r²SCAN gives hexagonal close-packed aluminum an Al c-axis RMS displacement at 298 K of 0.101 angstrom and an rms displacement of Al perpendicular to c at 298 K of 0.095 angstrom.
r²SCAN+U predicts that Rb2Ni(SO4)2·6H2O (P2_1/c, monoclinic) has a √⟨u_a²⟩ of H at 298 K of 0.184 angstrom, a root mean square displacement (RMSD) of H along the crystallographic b axis at 298 K of 0.186 angstrom, a H c-axis RMS displacement at 298 K of 0.180 angstrom, a √⟨u_a²⟩ of S at 298 K of 0.133 angstrom, a root mean square displacement (RMSD) of S along the crystallographic b axis at 298 K of 0.127 angstrom and a S c-axis RMS displacement at 298 K of 0.121 angstrom.